Computed values

According to r2SCAN, monoclinic InNi₂La₄Ge₄ (space group C2/m, monoclinic) has an average Bader charge of La of 1.38 e, an average Bader charge of Ni of -0.53 e, an average Bader charge of In of -0.59 e and an average Bader charge of Ge of -0.97 e.
At the r2SCAN level, tetragonal AlCo₆Ge (space group P4/mmm, tetragonal) shows an occupation n_4p per Ge atom of 3.2 and an occupied Ge 4p band centre relative to EF of -4.99 eV.
According to HSE06, Sn on Si's site next to Te on Si's site in diamond cubic Si (space group Fd-3m) has a pair binding energy (positive means attraction) for Sn_{Si}[0] + Te_{Si}[+2] → (Sn_{Si}–Te_{Si})[+2] of 0.18 eV, a pair binding energy (positive means attraction) for Sn_{Si}[0] + Te_{Si}[+1] → (Sn_{Si}–Te_{Si})[+1] of 0.15 eV and a pair binding energy (positive means attraction) for Sn_{Si}[0] + Te_{Si}[0] → (Sn_{Si}–Te_{Si})[0] of 0.13 eV.
According to PBEsol, orthorhombic PdO₂F (space group C222₁, orthorhombic) has a Debye temperature from elastic constants of 330.8 K.
According to r2SCAN+rVV10, triclinic VO₁₂S₃ (space group P-1, triclinic) (remark: may be too low, without LO-TO splitting) has an ω_max of 1317 cm^-1.
According to r2SCAN+rVV10, YSn2Se4 (space group Cmcm) has an avg. Im ε_inter for λ from 800 to 2500 nm of 5.8.
According to LDA, Hf2ZnC (space group P63/mmc) (remark: doubtful: it includes the strain energy of another functional's geometry) has a formation energy from the elements of -0.56 eV per atom.
According to r2SCAN+U, Ba3Ti4O9 (space group C2) has a density ρ of 5.73 g cm⁻³ and an energy above the lowest-energy combination of other phases of 57 meV per atom.
According to r2SCAN, orthorhombic Cu₂GeSe₃ has a formation energy from the elements of -0.30 eV per atom. In experiments on Cu2GeSe3 (Imm2), the formation enthalpy is -174.5 kJ/mol, or -0.3014 eV/atom (298 K, EMF).
At the r2SCAN+rVV10 with HSE06 band edges level, HgI2 on WSi2N4 shows a band offset CBM(HgI₂) − CBM(WSi₂N₄) of -0.953 eV.
According to r2SCAN with HSE06 band edges, a K substitutional on Ba in triclinic Al₄Ba₃O₉ (space group P-1, triclinic) (Wyckoff position 2i (0.3, 0.22, 0.46)) (remark: further charges may be stable) has an unpaired electron number in the q = 0 state of 1 and an unpaired electron number in the q = -1 state of 0.00.
At the r2SCAN + spin-orbit coupling level, Cu3FeS4 (space group I-42m) shows a spin-only magnetisation of 0.25 T.